DFT results

According to r²SCAN, FeIr2Pt in P2/m has a free-carrier plasma frequency of 5.52 eV, a square root of the mean-square Fermi velocity of 4.87 ×10⁵ m/s, a figure of merit ρ_0λ of 8.75 ×10⁻¹⁶ Ω m², a minimum plasma energy ħω_p of 4.09 eV, an ω_p,max of 7.19 eV and a best-axis ρλ of 5.45 ×10⁻¹⁶ Ω m². According to r²SCAN, SrFePdP in P4/nmm has a free-carrier plasma frequency of 3.44 eV, a square root of the mean-square Fermi velocity of 4.87 ×10⁵ m/s, a figure of merit ρ_0λ of 25.7 ×10⁻¹⁶ Ω m², a minimum plasma energy ħω_p of 1.27 eV, an ω_p,max of 4.12 eV and a best-axis ρλ of 18.8 ×10⁻¹⁶ Ω m². At the r²SCAN level, La3Ag7Si4 in #12 shows a free-carrier plasma frequency of 2.67 eV, a square root of the mean-square Fermi velocity of 4.31 ×10⁵ m/s, a figure of merit ρ_0λ of 31.2 ×10⁻¹⁶ Ω m², a minimum plasma energy ħω_p of 2.00 eV, an ω_p,max of 3.48 eV and a best-axis ρλ of 19.0 ×10⁻¹⁶ Ω m². At the r²SCAN level, TaNb3Mn4 in #123 shows a free-carrier plasma frequency of 4.83 eV, a square root of the mean-square Fermi velocity of 6.79 ×10⁵ m/s, a figure of merit ρ_0λ of 14.7 ×10⁻¹⁶ Ω m², a minimum plasma energy ħω_p of 4.52 eV, an ω_p,max of 4.98 eV and a best-axis ρλ of 13.9 ×10⁻¹⁶ Ω m². At the r²SCAN level, BaCu3Zn in #11 shows a free-carrier plasma frequency of 3.68 eV, a square root of the mean-square Fermi velocity of 4.69 ×10⁵ m/s, a figure of merit ρ_0λ of 18.8 ×10⁻¹⁶ Ω m², a minimum plasma energy ħω_p of 2.22 eV, an ω_p,max of 4.59 eV and a best-axis ρλ of 12.3 ×10⁻¹⁶ Ω m². At the r²SCAN level, La2MgZn in #123 shows a free-carrier plasma frequency of 3.47 eV, a square root of the mean-square Fermi velocity of 4.04 ×10⁵ m/s, a figure of merit ρ_0λ of 18.1 ×10⁻¹⁶ Ω m², a minimum plasma energy ħω_p of 3.21 eV, an ω_p,max of 3.93 eV and a best-axis ρλ of 14.0 ×10⁻¹⁶ Ω m². According to r²SCAN+rVV10, Cs3YTh2Se6 in C2/m has a free-carrier plasma frequency of 2.39 eV, a square root of the mean-square Fermi velocity of 3.71 ×10⁵ m/s, a figure of merit ρ_0λ of 33.0 ×10⁻¹⁶ Ω m², a minimum plasma energy ħω_p of 1.42 eV, an ω_p,max of 2.75 eV and a best-axis ρλ of 25.0 ×10⁻¹⁶ Ω m². At the r²SCAN level, Mg3RhIn in C2/m shows a free-carrier plasma frequency of 4.14 eV, a square root of the mean-square Fermi velocity of 5.59 ×10⁵ m/s, a figure of merit ρ_0λ of 17.3 ×10⁻¹⁶ Ω m², a minimum plasma energy ħω_p of 3.50 eV, an ω_p,max of 4.65 eV and a best-axis ρλ of 13.9 ×10⁻¹⁶ Ω m². At the r²SCAN level, BaCoIn6 in P4/mmm shows a free-carrier plasma frequency of 3.76 eV, a square root of the mean-square Fermi velocity of 7.49 ×10⁵ m/s, a figure of merit ρ_0λ of 27.7 ×10⁻¹⁶ Ω m², a minimum plasma energy ħω_p of 3.44 eV, an ω_p,max of 3.91 eV and a best-axis ρλ of 26.2 ×10⁻¹⁶ Ω m². According to r²SCAN, BaSrPdAu in #38 has a free-carrier plasma frequency of 3.55 eV, a square root of the mean-square Fermi velocity of 5.86 ×10⁵ m/s, a figure of merit ρ_0λ of 23.9 ×10⁻¹⁶ Ω m², a minimum plasma energy ħω_p of 3.17 eV, an ω_p,max of 3.90 eV and a best-axis ρλ of 21.1 ×10⁻¹⁶ Ω m². According to r²SCAN, Ti2Rh3Zn2 in C2/m has a free-carrier plasma frequency of 3.77 eV, a square root of the mean-square Fermi velocity of 4.63 ×10⁵ m/s, a figure of merit ρ_0λ of 18.0 ×10⁻¹⁶ Ω m², a minimum plasma energy ħω_p of 3.52 eV, an ω_p,max of 4.15 eV and a best-axis ρλ of 14.9 ×10⁻¹⁶ Ω m². According to r²SCAN, Au2AgIn in Pmmn has a free-carrier plasma frequency of 8.04 eV, a square root of the mean-square Fermi velocity of 12.8 ×10⁵ m/s, a figure of merit ρ_0λ of 10.1 ×10⁻¹⁶ Ω m², a minimum plasma energy ħω_p of 7.75 eV, an ω_p,max of 8.58 eV and a best-axis ρλ of 9.01 ×10⁻¹⁶ Ω m². At the r²SCAN level, TbAl in #57 shows a free-carrier plasma frequency of 2.16 eV, a square root of the mean-square Fermi velocity of 2.87 ×10⁵ m/s, a figure of merit ρ_0λ of 33.2 ×10⁻¹⁶ Ω m², a minimum plasma energy ħω_p of 1.51 eV, an ω_p,max of 2.76 eV and a best-axis ρλ of 22.2 ×10⁻¹⁶ Ω m². At the r²SCAN level, LaZn6Ga2 in #123 shows a free-carrier plasma frequency of 5.49 eV, a square root of the mean-square Fermi velocity of 8.91 ×10⁵ m/s, a figure of merit ρ_0λ of 15.6 ×10⁻¹⁶ Ω m², a minimum plasma energy ħω_p of 5.48 eV, an ω_p,max of 5.51 eV and a best-axis ρλ of 14.4 ×10⁻¹⁶ Ω m². At the r²SCAN level, W3Mo5 in #38 shows a free-carrier plasma frequency of 6.93 eV, a square root of the mean-square Fermi velocity of 7.87 ×10⁵ m/s, a figure of merit ρ_0λ of 9.02 ×10⁻¹⁶ Ω m², a minimum plasma energy ħω_p of 6.92 eV, an ω_p,max of 6.93 eV and a best-axis ρλ of 9.01 ×10⁻¹⁶ Ω m². According to r²SCAN+U, Eu2BiFeO7 in #74 has a free-carrier plasma frequency of 0.86 eV, a square root of the mean-square Fermi velocity of 1.01 ×10⁵ m/s, a figure of merit ρ_0λ of 89.5 ×10⁻¹⁶ Ω m², a minimum plasma energy ħω_p of 0.49 eV, an ω_p,max of 1.32 eV and a best-axis ρλ of 52.4 ×10⁻¹⁶ Ω m². At the r²SCAN level, Zr4NiGe in #124 shows a free-carrier plasma frequency of 2.70 eV, a square root of the mean-square Fermi velocity of 2.53 ×10⁵ m/s, a figure of merit ρ_0λ of 19.0 ×10⁻¹⁶ Ω m², a minimum plasma energy ħω_p of 2.25 eV, an ω_p,max of 3.43 eV and a best-axis ρλ of 12.6 ×10⁻¹⁶ Ω m². At the r²SCAN level, TiTaVIr in #47 shows a free-carrier plasma frequency of 3.60 eV, a square root of the mean-square Fermi velocity of 3.79 ×10⁵ m/s, a figure of merit ρ_0λ of 16.4 ×10⁻¹⁶ Ω m², a minimum plasma energy ħω_p of 3.41 eV, an ω_p,max of 3.77 eV and a best-axis ρλ of 15.2 ×10⁻¹⁶ Ω m². According to r²SCAN, LaPd10Pt2 in Fmmm has a free-carrier plasma frequency of 3.20 eV, a square root of the mean-square Fermi velocity of 2.40 ×10⁵ m/s, a figure of merit ρ_0λ of 13.0 ×10⁻¹⁶ Ω m², a minimum plasma energy ħω_p of 2.73 eV, an ω_p,max of 3.88 eV and a best-axis ρλ of 8.98 ×10⁻¹⁶ Ω m². According to r²SCAN, V6RhGe in Pm-3 has a free-carrier plasma frequency of 2.92 eV, a square root of the mean-square Fermi velocity of 1.95 ×10⁵ m/s and a figure of merit ρ_0λ of 12.7 ×10⁻¹⁶ Ω m². At the r²SCAN level, TaAl2 in #62 shows a free-carrier plasma frequency of 3.94 eV, a square root of the mean-square Fermi velocity of 4.86 ×10⁵ m/s, a figure of merit ρ_0λ of 16.4 ×10⁻¹⁶ Ω m², a minimum plasma energy ħω_p of 3.38 eV, an ω_p,max of 4.33 eV and a best-axis ρλ of 13.7 ×10⁻¹⁶ Ω m². According to r²SCAN, YRh2IrGa4 in #166 has a free-carrier plasma frequency of 4.36 eV, a square root of the mean-square Fermi velocity of 6.42 ×10⁵ m/s, a figure of merit ρ_0λ of 17.5 ×10⁻¹⁶ Ω m², a minimum plasma energy ħω_p of 2.31 eV, an ω_p,max of 5.08 eV and a best-axis ρλ of 13.2 ×10⁻¹⁶ Ω m². According to r²SCAN, EuCr2As2 in I4/mmm has a free-carrier plasma frequency of 2.77 eV, a square root of the mean-square Fermi velocity of 2.93 ×10⁵ m/s, a figure of merit ρ_0λ of 19.8 ×10⁻¹⁶ Ω m², a minimum plasma energy ħω_p of 1.99 eV, an ω_p,max of 3.09 eV and a best-axis ρλ of 15.9 ×10⁻¹⁶ Ω m². At the r²SCAN level, MgAu3Zn2 in #123 shows a free-carrier plasma frequency of 8.34 eV, a square root of the mean-square Fermi velocity of 13.7 ×10⁵ m/s, a figure of merit ρ_0λ of 9.91 ×10⁻¹⁶ Ω m², a minimum plasma energy ħω_p of 7.29 eV, an ω_p,max of 8.83 eV and a best-axis ρλ of 8.97 ×10⁻¹⁶ Ω m².